[hybrid DFT (HSE06)] Cu4Zn2SiGeS8 (space group #5), +3% uniaxial deformation along [010]: maximum first-shell S–neighbour separation r_max = 2.362 Å